compound; space group; system; functional; remark; E_f (unrelaxed) [eV]; net magnetic moment change Δμ [Bohr magnetons]
Al₃Zr₃C₅; No. 194; neutral V_Al, site 4f at 1/3 2/3 0.18, Al-rich; r²SCAN; -; 5.52; 0.0
Gd2Mo4O15; P-1; neutral Mo vacancy, site 2i at 0.48 0.07 0.13, Mo-rich; r²SCAN; -; 17.82; 0.0
Cu₂TiP; No. 141; neutral V_Cu, site 8e at 0 0.25 0.28, Cu-rich; r²SCAN; -; 0.71; 0.0
silver thioarsenate; No. 121; neutral V_S, S-rich; r²SCAN; -; 1.44; 0.0
Ti3P-type Nb₃Si; -; neutral V_Si, Si-rich; r²SCAN; -; 4.48; 0.0
B3 magnesium telluride; -; neutral V_Te, Te-rich; r2SCAN+rVV10; -; 4.51; 0.0
BiY₃O₇; No. 2; neutral V_Bi, site 1b at 0 0 0.5, Bi-rich; r²SCAN; -; 11.15; 1
ZrAu2; I4/mmm; neutral Au vacancy, Au-rich; r²SCAN; -; 1.68; 0.1
La3YO6; Ia-3; neutral Y vacancy, Y-rich; r²SCAN; -; 15.48; 1
spinel manganese thiochromite; -; neutral V_S, S-rich; r²SCAN; -; 4.11; 2
Sc2Mg2Cu2AuZn; P-4m2; neutral Mg vacancy, Mg-rich; r²SCAN; ends as Zn on Mg's site beside a vacancy of Zn; 2.29; 0.0
Al₂Ta₃C; No. 213; neutral V_C, C-rich; r²SCAN; -; 1.92; 0.0